{"formula": "NiCo3", "sg": "Pmmm", "xc": "MACE-MPA-0 (machine-learned potential)", "unit cell volume (4 atoms) [Å³]": 43.73, "volume per atom [Å³]": 10.93}
{"formula": "rock-salt magnesium selenide", "xc": "MACE-MPA-0 (machine-learned potential)", "unit cell volume [Å³]": 166.4, "number of formula units Z": 4, "volume per atom [Å³]": 20.80}
{"formula": "Sn3Si2Ge2C3", "sg": "Cm", "xc": "AM05", "unit cell volume (20 atoms) [Å³]": 340.6}
{"formula": "GaAl3N2P2", "sg": "P3m1", "xc": "GGA-PBEsol", "unit cell volume [Å³]": 122.1, "number of atoms in the cell": 8}
{"formula": "cubic perovskite cesium lead triiodide", "xc": "DFT-LDA", "unit cell volume [Å³]": 232.8, "number of atoms in the cell": 5}
{"formula": "Ca2Zr2S5", "sg": "P-3m1", "xc": "r²SCAN", "unit cell volume (Z = 1) [Å³]": 196.6}
{"formula": "Cd3PdGa3Sn2", "sg": "P-62m", "xc": "r²SCAN", "unit cell volume (Z = 1) [Å³]": 193.8}
{"formula": "C6H8F4Hg2N2", "sg": "P-1", "xc": "HSE06+D3(BJ)", "unit cell volume [Å³]": 219.7, "number of atoms in the cell": 22}
{"formula": "Nb5Mo4Ru", "sg": "P4/mmm", "xc": "PET-MAD-S 1.6 (machine-learned potential)", "unit cell volume (Z = 1) [Å³]": 166.4}
{"formula": "Na2CuF4", "sg": "P21/c", "xc": "r2SCAN+rVV10", "unit cell volume (Z = 2) [Å³]": 164.9}
{"formula": "Nb3Sb", "sg": "Pm-3n", "xc": "GGA-PBE", "unit cell volume (Z = 2) [Å³]": 148.1}
{"formula": "double perovskite Ba2LuNbO6", "xc": "r²SCAN", "unit cell volume (40 atoms) [Å³]": 589.6}